Simulation summary

ZnWO₄(010) with a CuGaSe₂(101) overlayer by r2SCAN+rVV10 → ideal work of separation (W_sep) 0.410 J/m2, shortest interfacial contact distance 2.00 angstrom, interfacial dipole -0.00766 eV
I4/mcm Co2B(101) on P63/mmc Re(0001) by r2SCAN+rVV10 → ideal work of separation (W_sep) 5.25 J/m2, shortest interfacial contact distance 2.21 angstrom, contact potential difference V_CPD -0.474 eV
Pt₃Si(111̄) with a BaMoO₃(100) overlayer by r2SCAN+rVV10 → ideal work of separation (W_sep) 1.78 J/m2, shortest interfacial contact distance 2.20 angstrom, contact potential difference V_CPD -2.13 eV
Au(111) with a V₂B₃(010) overlayer by r2SCAN+rVV10 → ideal work of separation (W_sep) 3.41 J/m2, shortest interfacial contact distance 2.58 angstrom, contact potential difference V_CPD -1.08 eV
BaCu₂Se₂(001) with a SiC(110) [F4̄3m] overlayer by r2SCAN+rVV10 → ideal work of separation (W_sep) 1.85 J/m2, shortest interfacial contact distance 1.96 angstrom, interfacial dipole 0.17 eV
HoTl(111) with an Ag(111) overlayer by r2SCAN+rVV10 → ideal work of separation (W_sep) 1.80 J/m2, shortest interfacial contact distance 2.74 angstrom, contact potential difference V_CPD 0.270 eV
Cs₂SnCl₆(110) with a Rb₂PbCl₆(110) overlayer, fit 2 by r2SCAN+rVV10 → ideal work of separation (W_sep) 0.391 J/m2, shortest interfacial contact distance 3.57 angstrom, interfacial dipole 0.108 eV
Bi(0001) with a Tm(0001) overlayer by r2SCAN+rVV10 → ideal work of separation (W_sep) 1.39 J/m2, shortest interfacial contact distance 2.92 angstrom, contact potential difference V_CPD -0.52 eV
LiH(100) with a Pt(100) overlayer by r2SCAN+rVV10 (remark: this method failed a lab check: work of separation) → ideal work of separation (W_sep) 3.09 J/m2
Rb₃AuO(110) with a Cu₂S(100) overlayer by r2SCAN+rVV10 → ideal work of separation (W_sep) 1.04 J/m2, shortest interfacial contact distance 1.86 angstrom, interfacial dipole 3.42 eV
ZnAl₂Te₄(100) with a WN(101̄0) overlayer by r2SCAN+rVV10 (remark: this method failed a lab check: work of separation) → ideal work of separation (W_sep) 0.67 J/m2
P4/mmm FePt(001) on R-3m YOF(0001) by r2SCAN+rVV10 (remark: this method failed a lab check: work of separation) → ideal work of separation (W_sep) 0.64 J/m2